Computed values

Task: estimate the r2SCAN result for Ta2Se3 [C2/m].
Answer: ρλ along the worst axis 84.8 ×10⁻¹⁶ Ω m² and spin polarisation of the current 3 %

Q: What does r2SCAN give for SbO2 [Pna21]?
A: The average LO phonon energy is 62 meV.

Task: estimate the a dielectric-dependent hybrid + spin-orbit coupling result for the β-Al0.75Ga1.25O3/β-In0.25Ga1.75O3 heterojunction, (−201) orientation, at the in-plane lattice constant of β-Al0.75In0.25GaO3.
Answer: conduction band step from β-Al0.75Ga1.25O3 to β-In0.25Ga1.75O3 -0.609 eV, calculated band gap of β-Al0.75Ga1.25O3 5.709 eV and calculated band gap of β-In0.25Ga1.75O3 4.867 eV

Task: estimate the r2SCAN+rVV10 result for vacancy-ordered double perovskite Cs2ZrCl6 (at 300 kelvin).
Answer: phonon thermal conductivity 0.61 W/mK, isotopically pure κph 0.62 W/mK, κ_lat (grain size 100 nm) 0.52 W/mK, lattice thermal diffusivity (D_lat) 0.47 mm²/s, constant-volume heat capacity 1.29 MJ/(m³ K) and heat-capacity-weighted anharmonic phonon linewidth as a percentage of frequency 6.0

Q: What does r2SCAN give for HfCoCuAl [F-43m]?
A: The calculated E_gap with SO coupling is 0.00 eV.

Task: estimate the SevenNet-0 (machine-learned potential) result for Ba3Hf2ZrO9 [P-3m1].
Answer: elastic constant C44 99.36 GPa, Poisson's ratio from the Hill-averaged bulk and shear moduli 0.252, longitudinal sound velocity vl (polycrystalline) 6.202 km s⁻¹, aggregate shear-wave velocity VS 3.570 km s⁻¹ and elastic Debye temperature θD 478.3 K

Task: estimate the r2SCAN result for SrPdAuIn2 [P4/nmm].
Answer: interband ε2 at 3 eV 5.5 and interband ε2 at 5 eV 4.7

Task: estimate the r2SCAN result for Ti4Pd2Zn5 [P2/m].
Answer: shortest Zn–Zn distance 2.54 angstrom, first-neighbor distance r(Pd–Zn) 2.58 angstrom and first-neighbor distance r(Ti–Pd) 2.69 angstrom

Task: estimate the r2SCAN result for La2CuSi2 [C2/m].
Answer: incompressibility 58 GPa

Q: What does r2SCAN give for Y2NbIr3 [P63/mmc]?
A: The average Bader volume of Y is 14.4 Å3, the average Bader volume of Nb is 14.8 Å3 and the average Bader volume of Ir is 23.0 Å3.

Task: estimate the r2SCAN+rVV10 result for Pd2NiSn [Fm-3m] (at the lattice parameters of Pd2AgSn).
Answer: calculated energy band gap 0.00 eV

Q: What does r2SCAN+rVV10 give for BiSb2 [Cm]?
A: The elastic stiffness constant C46 is -12.1 GPa.

Task: estimate the r2SCAN result for neutral Y on the Sc site in Y3Sc2InN6 [P-3m1] (supercell of 36 atoms).
Answer: calculated widest band gap in the vicinity of the Fermi level 0.851 eV and calculated energy gap between occupied and unoccupied states 0.851 eV

Task: estimate the PBEsol result for BaBi2HfO6 [R3] (remark: doubtful).
Answer: hole eff. mass (directional harmonic avg.) 1.709 mₑ

Q: What does r2SCAN+rVV10 give for rhombohedral RbTbS2(10-14) with a δ-NbN(100) overlayer (remark: this method failed a lab check: work of separation)?
A: The ideal work of separation is 0.92 J m⁻².

Task: estimate the r2SCAN result for MgIrZn2 [Fm-3m].
Answer: average Bader volume of Mg 5.2 Å3, average Bader volume of Ir 24.4 Å3 and average Bader volume of Zn 14.0 Å3